Computed values

At the r2SCAN with HSE06 band edges level, interstitial Ni in Si (elemental silicon) (in the growth that favours it most) (remark: further charges may be stable) shows a formation energy for E_F in the middle of the band gap of 1.91 eV.
According to r2SCAN+U, O3SiV (C2/c) (at 300 K) has a cutoff frequency for 50% of the phonon heat transport of 95 cm⁻¹ and a cutoff frequency for 90% of the phonon heat transport of 230 cm⁻¹.
At the r²SCAN level, Ca2P3Pd7Zn (I-4m2) shows an absorptive part ε_2 of the interband dielectric function averaged from 800 to 2500 nm of 39.
At the PBEsol+D3 level, Br6PbRbTl (P312) (remark: doubtful: it relaxed to a cell whose proportions differ from the given one's by over 8%) shows a formation energy of -1.34 eV/atom.
According to r2SCAN+rVV10, the (11-2) surface plane of GeHgK2Te6Zn2 (C2/c) has a surface formation energy of 0.34 J m⁻².
At the r2SCAN+rVV10 level, P63/mmc Ti2AlN(0001) on F-43m BeSe(110) shows a minimum interfacial distance of 2.33 angstrom and an interfacial dipole energy of 0.937 eV.
At the r2SCAN+rVV10 level, amorphous As30Te26S24Se20 (remark: a learned potential made the glass; its conductivities tend to be high) shows a glass-limit thermal conductivity at 300 K from Cahill's formula of 0.27 W m-1 K-1, a Cahill-Pohl minimum thermal conductivity at high temperature of 0.27 W m-1 K-1, a longitudinal speed of sound of 2.26 km/s and a transverse speed of sound of 1.20 km/s.
According to r2SCAN+U, the (010) surface plane of β-bismuth iron oxide (terminated by a half layer of BiO, with O beneath, from the bulk band edges) has a surface electron affinity of 3.09 eV.